Simulation summary

r²SCAN predicts that the (010) surface of PrPt (Cmcm) (top layer Pr, then Pt) has a mean of the two principal surface stresses (tension positive) of 1.7 N/m.

r²SCAN gives Ni5Al (Cmmm) (-1.5% [001] uniaxial strain) a magnetic moment per atom of 0.36 μB per atom.

HSE06 predicts that Zr7O11N2 (P1) has a magnetic moment per atom of 0.00 μB per atom.

r²SCAN predicts that CaZrPt2As2 (P63/mmc) has an average volume per atom of 19.8 A^3/atom.

r²SCAN + SOC predicts that FeNiGa (P3m1) has a spin magnetisation of 0.97 T.

r²SCAN predicts that BaMgGa2Al (I-4m2) has a Ba 5d partial density of states at the Fermi level per eV per Ba atom of 0.48, a Ga 4s partial density of states at the Fermi level per eV per Ga atom of 0.022, a Ga 4p partial density of states at the Fermi level per eV per Ga atom of 0.42 and an Al 3p partial density of states at the Fermi level per eV per Al atom of 0.18.

r²SCAN predicts that Sr2RhTaO6 (Fm-3m) has a shear modulus of 97.8 GPa, a modulus of elasticity in tension of 250 GPa, a Poisson's ratio of 0.28, a density of 7.33 g/cc, an incompressibility K of 189 GPa and a universal anisotropy of 0.62.

r²SCAN gives TiCu2Al/O-terminated diamond(111) an interfacial energy per unit area (γ_int) of -6.44 J m-2.

GGA-PBEsol gives a (110)-oriented slab of MnCo2Al (ca. 10 Å thick) a magnetic moment per atom of 1.05 μB per atom.

r²SCAN gives La2PtAg3 (Pmm2) an avg. Bader vol. (La) of 22.7 Å³, an avg. Bader vol. (Pt) of 26.8 Å³ and an avg. Bader vol. (Ag) of 24.5 Å³.

r²SCAN+rVV10 predicts that Ca4PtBiO (I4mm) has a per-atom electron population of the occupied O(2p) states of 5.4 and an occupied O 2p band centre relative to EF of -4.47 eV.

HSE06 predicts that Mg3Ga2Se6 (R3) has an E_form of -1.06 eV per atom.

r²SCAN+rVV10 gives Si–P–O glass (22.9 at.% Si, 8.9 at.% P and 68.2 at.% O) (remark: a learned potential made the glass; this method failed its lab check; its conductivities tend to be low) an AF thermal conductivity at 600 K of 0.974 W/m-K.

r²SCAN gives Mg2O(SO4) (C2/m) an average volume per atom of 12.6 A^3/atom.

r²SCAN gives non-crystalline TaSi (atomic ratio Ta:Si = 74:26) (remark: a learned potential made the glass) a harmonic cV at 100 K of 0.109 kJ/(kg K), a harmonic cV at 150 K of 0.135 kJ/(kg K), a harmonic cV at 200 K of 0.150 kJ/(kg K), a harmonic cV at 250 K of 0.158 kJ/(kg K), a harmonic cV at 300 K of 0.163 kJ/(kg K) and a harmonic cV at 400 K of 0.169 kJ/(kg K).

r²SCAN predicts that AgCuHgSnS4 (I-4) has a N(EF) of 0.003 per eV per atom.

r²SCAN shifted to the HSE06 gap + SOC predicts that BaPb5S6 (C2/m) has a calculated absorption onset energy minus bandgap of 0.20 eV, a direct absorption edge (α = 10 μm⁻¹) of 1.75 eV, an α at 589 nm (direct transitions only) of 20 per μm and an ideal solar cell efficiency for a 0.5 μm thick absorber with direct absorption only of 27.5 %.

vdW-DF-cx gives SrO4Cl2 (Ccce) (remark: doubtful: it relaxed to a cell whose proportions differ from the given one's by over 8%) a lowest zone-centre optic mode frequency (negative when imaginary) of 84.50 cm⁻¹.

HISS gives NiAu2Ag (Cm) (remark: doubtful: the cells may be in different spin or electronic states, so their differences needn't come from the stated change) an enthalpy of mixing ΔH_mix from the Pmm2 end members Au3Ag and Ni3Ag of 211.3 meV atom⁻¹.

HSE06 predicts that Ag8RuSb7S8 (P1) has a calculated electronic band gap of 0.76 eV.

r²SCAN+rVV10 gives Pm-3m LaZn(111) on Fm-3m Cu(111) a separation work of 2.51 J m-2, a minimum interfacial distance of 2.39 Å and a contact potential across the interface of -1.70 eV.

r²SCAN predicts that TiNb4Tc5 (P4/mmm) has a nearest-neighbour Nb–Tc distance of 2.71 Å and a nearest-neighbour Ti–Tc distance of 2.72 Å.

r²SCAN gives titanium aluminum carbide 312 (Ti3AlC2) (P6_3/mmc) a real part of the dielectric constant at a wavelength of 633 nm of 6.0 and an optical dielectric constant (imaginary part, 633 nm) of 18.

r²SCAN with HSE06 band edges gives As on Si's site in SiB3 (Imma) (site 8i at 0.23 0.25 0.56, in the growth that favours it most) a defect formation energy at mid-gap of 0.74 eV.